First-principles data

compound & space group & method & result \\
\hline
Cu$_5$Ag$_3$ & I4/mmm & DFT (LDA) & cell volume 207.8 Å³; number of atoms in the cell 16 \\
V8Cr2Ir & C2/m & DFT-r2SCAN & unit cell volume (Z = 2) 282.9 Å³ \\
Y$_2$(O$_2$)$_3$ & R$\bar{3}$c & DFT-r2SCAN & unit cell volume (hexagonal axes) 552.0 Å³; number of atoms in the cell 48; volume per atom 11.50 Å³ \\
CdGeTe$_2$ & P3m1 & r²SCAN+rVV10 & unit cell volume (8 atoms) 245.4 Å³; volume per atom 30.67 Å³ \\
In$_2$AlGaP$_4$ & Pm & DFT-PBEsol & conventional cell volume (8 atoms) 181.4 Å³; volume per atom 22.67 Å³ \\
LaNbSi & P4/nmm & DFT-r2SCAN & unit cell volume 140.6 Å³; number of atoms in the cell 6 \\
SrCrS$_2$ & P4/nmm & DFT-PBEsol & volume of the conventional unit cell (8 atoms) 172.2 Å³; volume per atom 21.52 Å³ \\
DyTiFe11 & Imm2 & DFT-PBE & unit cell volume 337.2 Å³; number of atoms in the cell 26 \\
InBP$_2$ & R3m & RPBE & volume of the unit cell (hexagonal axes, 12 atoms) 230.5 Å³ \\
Zn4CsSbTe3O16 & P-1, #2 & DFT-PBEsol & unit-cell volume 680.5 Å³; number of formula units Z 2 \\
KBi$_2$NbO$_6$ & C2/m & DFT-PBEsol & volume of the conventional unit cell (40 atoms) 615.6 Å³ \\
RuIrCuAl & P4mm & DFT-PBEsol & volume of the conventional unit cell 51.94 Å³; number of atoms in the cell 4 \\
Pb$_3$BeS$_4$ & P4/mmm & PET-MAD-S 1.6 (machine-learned potential) & volume of the conventional unit cell (8 atoms) 201.6 Å³; volume per atom 25.20 Å³ \\
InGa$_2$As$_3$ & I$\bar{4}$m2 & PBE+D3(BJ) & unit-cell volume (Z = 2) 301.1 Å³; volume per atom 25.09 Å³ \\
rocksalt lead(II) telluride & Fm$\bar{3}$m & r²SCAN+rVV10 & conventional cell volume (8 atoms) 273.3 Å³ \\
CsNaCdS$_2$ & I$\bar{4}$m2 & DFT-HSE06 & unit cell volume 285.3 Å³; number of atoms in the cell 10 \\
Ni$_3$Al$_4$ & C2/m & DFT-PBEsol & cell volume 196.1 Å³; number of formula units Z 2 \\
Pd4Au3Al & I4/mmm & PET-OMat-S (machine-learned potential) & cell volume V 257.1 Å³; number of atoms in the cell 16; volume per atom 16.07 Å³ \\
ZnNi$_2$Ga & P4/mmm & DFT-r2SCAN & volume of the conventional unit cell (4 atoms) 46.99 Å³ \\
Ruddlesden–Popper Ba$_3$Zr$_2$O$_7$ & - & DFT-r2SCAN & cell volume (Z = 2) 386.2 Å³ \\
Tl$_2$IBr & Fm$\bar{3}$m & rev-vdW-DF2 & cell volume V 549.4 Å³; number of atoms in the cell 16 \\
GeIn$_4$STe$_6$ & P$\bar{3}$m1 & rev-vdW-DF2 & unit-cell volume 351.3 Å³; number of formula units Z 1 \\
tantalum(V) oxide & Cmmm & PET-MAD-S 1.6 (machine-learned potential) & volume of the conventional unit cell 193.0 Å³; number of atoms in the cell 14; volume per atom 13.78 Å³ \\
Al2NP & R3m & DFT-PBEsol & unit cell volume (hexagonal axes, Z = 3) 179.4 Å³ \\